Calculated properties

At the PET-OMat-S (machine-learned potential) level, Ge3Si5 (Pm) (-2.4% uniaxial strain along [100]) shows an energy relative to the unstrained structure of 5.307 meV atom⁻¹ and a uniaxial tensile stress (negative in compression) of -3.277 GPa. At the DFT (PBEsol) level, Ge2Si (I41/amd) (+2% biaxial strain in the (001) plane) shows an energy relative to the unstrained structure of 7.339 meV atom⁻¹ and a mean in-plane stress σ<sub>∥</sub> (positive = tensile) of 2.622 GPa. According to BKS (force field), rutile-type silicon dioxide (+1% axial strain in the [110] direction) has an energy relative to the unstrained structure of 1.447 meV atom⁻¹ and a uniaxial tensile stress (negative in compression) of 6.005 GPa. According to SevenNet-0 (machine-learned potential), rock-salt SnAs (Fm-3m) (+2% uniaxial strain along [001]) has an energy relative to the unstrained structure of 3.696 meV atom⁻¹ and a uniaxial tensile stress (negative in compression) of 2.338 GPa. At the Tersoff (force field) level, wurtzite ZnO (P63mc) (+2.25% biaxial strain in the (0001) plane) shows an energy relative to the unstrained structure of 8.228 meV atom⁻¹ and a mean in-plane stress σ<sub>∥</sub> (positive = tensile) of 4.962 GPa. At the DFT (PBEsol) level, Al<sub>3</sub>P<sub>2</sub>Sb (I-4m2, #119) (+0.8% isotropic strain within the (001) plane) shows an energy relative to the unstrained structure of 0.939 meV atom⁻¹ and a mean in-plane stress σ<sub>∥</sub> (positive = tensile) of 0.832 GPa. At the DFT (PBEsol) level, kesterite-type copper zinc tin sulfide (-0.8% isotropic strain within the (001) plane) shows an energy relative to the unstrained structure of 0.752 meV atom⁻¹ and a mean in-plane stress σ<sub>∥</sub> (positive = tensile) of -0.693 GPa. At the rigid-ion Morse (force field) level, MgO (magnesia) (+2.4% isotropic strain within the (001) plane) shows an energy relative to the unstrained structure of 9.999 meV atom⁻¹ and a mean in-plane stress σ<sub>∥</sub> (positive = tensile) of 6.582 GPa. At the spline MEAM (force field) level, Mo (molybdenum) (+2% axial strain in the [111] direction) shows an energy relative to the unstrained structure of 4.826 meV atom⁻¹ and a uniaxial tensile stress (negative in compression) of 4.854 GPa. According to rSCAN, In2GaAs3 (I-4m2) (+2.4% biaxial strain in the (001) plane) has an energy relative to the unstrained structure of 8.087 meV atom⁻¹ and a mean in-plane stress σ<sub>∥</sub> (positive = tensile) of 1.973 GPa. At the Stillinger-Weber (force field) level, ZnSe (zinc(II) selenide) (-0.75% isotropic strain within the (001) plane) shows an energy relative to the unstrained structure of 0.726 meV atom⁻¹ and a mean in-plane stress σ<sub>∥</sub> (positive = tensile) of -0.681 GPa. At the TPSS level, NaSbF6 (Fm-3m) (+1.5% uniaxial strain along [111]) shows an energy relative to the unstrained structure of 0.013 meV atom⁻¹ and a uniaxial tensile stress (negative in compression) of 0.194 GPa.